Calculated properties

The (110) face of tetragonal Zr3P in P4_2/n, No. 86 (outermost layer 2 Zr, subsurface ZrP) was studied in DFT-r2SCAN, where its mean of the two principal surface stresses (tension positive) equals 1.6 N/m.
Within DFT-r2SCAN, orthorhombic TaO5As in Pnma, No. 62 is found to have a C11 of 225 GPa, a C12 of 77.4 GPa, a C13 of 85.7 GPa, a C22 of 216 GPa, a C23 of 87.0 GPa and a C33 of 167 GPa.
A 2D slab of monoclinic SnGeSSe3 in P2_1/m, No. 11 (2L) was studied in HSE06+D3, where its cleavage energy equals 0.2 J/m².
Within DFT-r2SCAN, trigonal Ta2Ca4O9 in P-3c1, No. 165 is found to have an average longitudinal optical (LO) phonon energy of 72 meV.
Within DFT-r2SCAN, monoclinic Ni8CoFe2 in C2/m, No. 12 is found to have a J_s of 1.30 T and a DOS spin polarization at E_F of -65 %.
the CuGaSe2(110)/Ge(110) interface was studied in r2SCAN+rVV10, where its work of separation per unit interface area equals 1.60 J/m², its shortest interatomic distance across the interface equals 2.32 Å and its dipole at the interface equals -0.01 eV.
Within vdW-DF-cx, L12 Pd3Fe (ferromagnetic) is found to have an atomic volume of 14 Å3/atom.
Within DFT-r2SCAN, hexagonal Au2PdMg3La3 in P-62m, No. 189 is found to have an intensity reflection coefficient at 450 nm of 53 %, an intensity reflection coefficient at 550 nm of 61 %, an intensity reflection coefficient at 633 nm of 61 % and an intensity reflection coefficient at 650 nm of 62 %.
trigonal NpMgYO6 in P-31c, No. 163 was studied in r2SCAN shifted to the HSE06 gap+SOC, where its calculated E_onset − E_g equals 0.04 eV, its direct absorption edge (α = 10 μm⁻¹) equals 4.05 eV, its α at 589 nm (direct transitions only) equals 0.00 per μm and its limiting efficiency of a 0.5-micrometre-thick solar cell based on the direct absorption spectrum equals 8.1 %.
Within DFT-HSE06, hexagonal GaSr3N3 in P6_3/m, No. 176 is found to have a calculated smallest direct gap of 1.53 eV and a calculated band gap with SOC of 1.42 eV.
HgGaBr4 in P-1 (at 1.5 GPa) was studied in PET-MAD-S 1.6+D3(BJ) (machine-learned potential), where its lowest zone-center optical phonon frequency (negative if imaginary) equals 25.68 cm⁻¹.
Within DFT-r2SCAN, the (11-20) face of rhombohedral Fe7Mo2Ti4 in R-3m, No. 166 is found to have a surface energy σ of 2.6 J/m².
Ba2Ni2Si in R-3m was studied in r2SCAN+rVV10, where its bare Drude plasma energy equals 3.52 eV, its smallest principal value of unscreened ħω_p equals 1.60 eV, its energy of the lowest-lying plasmon equals 9.95 eV, its plasmonic quality factor −ε_1/ε_2 at 633 nm equals 0.07, its percentage of solar radiation absorbed by an opaque slab equals 48 % and its visible light transmittance of a 10 nm film equals 38 %.
hexagonal AuLa3GeSe7 in P6_3, No. 173 (at a temperature of 600 K) was studied in r2SCAN+rVV10, where its lattice thermal conductivity equals 0.83 W/(m K), its isotopically pure κ_ph equals 0.83 W/(m K), its phonon thermal conductivity for a grain size of 100 nm equals 0.68 W/(m K), its lattice component of thermal diffusivity equals 0.52 mm²/s, its isochoric heat capacity per unit volume equals 1.58 MJ/(m³ K) and its anharmonic phonon linewidth as a percentage of phonon frequency (weighted by heat capacity) equals 3.4.
A sheet of Al2S2Se in C2/m (4 layers) was studied in HSE06+D3, where its calculated minimum vertical band gap equals 3.210 eV and its hole effective mass (harmonic mean over directions) equals 0.407 m₀.
Within DFT-r2SCAN, hexagonal FeSr3N3 in P6_3/m, No. 176 (at a temperature of 600 K) is found to have a cutoff frequency for 50% of the phonon heat transport in 100 nm grains of 62 cm⁻¹ and a cutoff frequency for 90% of the phonon heat transport in 100 nm grains of 133 cm⁻¹.
trigonal TlYSe2O8 in P-3m1, No. 164 was studied in DFT-r2SCAN, where its atomic volume equals 18 Å3/atom.
Within r2SCAN+SOC, hexagonal Ir3Ti2Zr3 in P6_3/mcm, No. 193 is found to have a near-Fermi-level density of states (DOS, window half-width ≈ 0.4 eV) of 0.911 states/eV per atom.
A (101)-oriented film of Ni4Co2Zr (thickness ≈ 11 Å, indices referred to the ordered cell, Pt substituted for the outermost Ni) was studied in DFT-PBEsol, where its work function equals 5.3 eV.
Within DFT-r2SCAN, LaCu3Ru4O12 in Im-3 is found to have an rms vibrational amplitude of lanthanum along a single axis at T = 298 K of 0.067 Å, an rms vibrational amplitude of copper along a single axis at T = 298 K of 0.064 Å, an rms vibrational amplitude of ruthenium along a single axis at T = 298 K of 0.052 Å and an rms vibrational amplitude of oxygen along a single axis at T = 298 K of 0.076 Å.
orthorhombic Zr2ON2 in Pnma, No. 62 was studied in DFT-r2SCAN, where its hull distance equals 100 meV/atom, its cohesive energy (E_coh) equals 7.06 eV atom⁻¹ and its mass density equals 6.66 g/cm³.
orthorhombic ReBa2RbN4 in Pmn2_1, No. 31 was studied in DFT-r2SCAN, where its DOS effective mass m_d* of the conduction band equals 1.3 m₀, its effective density of states for electrons at room temperature equals 3.7e+19 cm⁻³, its spacing of the two lowest CBs equals 0.46 eV, its effective mass of holes equals 4.8 m₀, its valence-band density-of-states effective mass equals 6.0 m₀ and its effective DOS N_v (T = 300 K) equals 3.7e+20 cm⁻³.
Within r2SCAN+rVV10, triclinic NbCl4F in P-1, No. 2 is found to have an effective electron mass at 10° to the [1−1−1] direction of 3.9 m₀, an effective electron mass at 16° to the [01−1] direction of 21 m₀ and a m_e* at 16° from a of 26 m₀.
tetragonal NbTl2NaSe4 in I-4, No. 82 was studied in r2SCAN+rVV10, where its ab-plane effective electron mass equals 2.5 m₀ and its c-axis electron effective mass equals 1.5 m₀.
Within r2SCAN+rVV10, monoclinic Sn3BiSe6 in P2_1/m, No. 11 is found to have a Sn–Se nearest-neighbor distance of 2.70 Å and a Bi–Se nearest-neighbor distance of 2.81 Å.
Within r2SCAN+U shifted to the HSE06 gap, monoclinic Co2NaK2F7 in C2, No. 5 is found to have a static index of refraction (electronic only) of 1.45, a high-frequency dielectric constant of 2.10, an optical constant n at 589 nm of 1.46, a birefringence Δn at long wavelengths of 0.003, a birefringence (λ = 589 nm) of 0.003 and an Abbe number V_d of 73.
Within r2SCAN+rVV10, C16H12CoN8 in P-1 is found to have a C44 of 12.7 GPa, a C55 of 8.9 GPa, a C66 of 15.6 GPa, a C14 of 8.4 GPa, a C15 of 1.8 GPa and a C16 of 9.4 GPa.
Within r2SCAN+rVV10 shifted to the HSE06 gap, monoclinic NpRbCs2Cl6 in P2_1/c, No. 14 is found to have a static index of refraction (electronic only) of 1.60, a high-frequency dielectric constant of 2.56, an optical constant n at 589 nm of 1.62, a birefringence Δn at long wavelengths of 0.017, a birefringence (λ = 589 nm) of 0.019 and an Abbe number V_d of 47.
Within r2SCAN+rVV10, the Nb2C(011)/MoC(10-10) interface is found to have a work of separation per unit area of 3.68 J/m², a shortest interatomic distance across the interface of 1.51 Å and a ΔΦ (film relative to the substrate) of -1.47 eV.
Within r2SCAN+rVV10, Fm-3m ThN(100) on Pnnm FeAs2(101) (remark: this method failed a lab check: work of separation) is found to have a work of separation per unit area of 2.63 J/m².
orthorhombic SnPbHg2Cs4 in Amm2, No. 38 was studied in DFT-r2SCAN, where its CBM effective mass equals 0.67 m₀.
tetragonal Au3CuBa2Sb4 in P-4m2, No. 115 was studied in r2SCAN+rVV10, where its per-atom electron population of the occupied Sb(5s) states equals 1.8, its Sb 5s-band center vs. E_F (occupied states) equals -9.52 eV, its per-atom electron population of the occupied Sb(5p) states equals 3.9 and its Sb 5p-band center vs. E_F (occupied states) equals -3.24 eV.